First-principles data

| Formula | Space group | Functional | Remark | Result |
|---|---|---|---|---|
| Sr7Mg5Si8O28 | Cm | MS2 | - | cell volume V 1299 Å³; number of formula units Z 2 |
| TlLaSe₂ (thallium lanthanum selenide) | P-3m1, trigonal | DFT-HSE06 | - | cell volume V 131.7 Å³; number of formula units Z 1 |
| Cd-Pt-Ga compound Cd₃Pt₄Ga | I4/mmm, tetragonal | PET-OMAD-S (machine-learned potential) | - | cell volume V (Z = 2) 258.5 Å³ |
| HfCoGe | Pnma | DFT-PBEsol | - | cell volume V (12 atoms) 176.6 Å³ |
| TiCuAl5 | P4/mmm | DFT-r2SCAN | - | cell volume V 109.6 Å³; number of formula units Z 1 |
| zirconium silicate | Pmc2₁, orthorhombic | DFT-PBEsol | - | cell volume V (12 atoms) 179.8 Å³ |
| Au2Zn2Al | Pmmn | DFT-r2SCAN | - | cell volume V (Z = 2) 172.7 Å³ |
| MnGa4 | Im-3m | MACE-MPA-0 (machine-learned potential) | - | cell volume V 179.0 Å³; number of atoms in the cell 10 |
| CaRuZn | Imma | r²SCAN+SOC | - | cell volume V 215.7 Å³; number of atoms in the cell 12 |
| molysite (FeCl3) | R-3 | r²SCAN+U+rVV10 | - | cell volume V (hexagonal axes, Z = 6) 553.9 Å³ |
| Hf-Al compound Hf₂Al | I4/mcm, tetragonal | DFT-PBEsol | - | cell volume V (Z = 4) 237.0 Å³; volume per atom 19.75 Å³ |
| Mg5ZnSTe5 | P3m1 | r²SCAN+SOC | - | cell volume V (Z = 1) 371.1 Å³ |
| W-Mn compound W₃Mn | Pm-3n, cubic | DFT-PBE | doubtful | cell volume V (8 atoms) 118.3 Å³ |
| TaSi₅C₆ | P-4m2, tetragonal | GFN1-xTB (tight binding) | - | cell volume V 140.7 Å³; number of formula units Z 1 |
| BaCu₂As₂ (barium copper arsenide) | I4/mmm, tetragonal | HSEsol | - | cell volume V 193.9 Å³; number of formula units Z 2 |
| Al2STe2 | Imm2 | MACE-MPA-0 (machine-learned potential) | - | cell volume V 304.8 Å³; number of atoms in the cell 10; volume per atom 30.48 Å³ |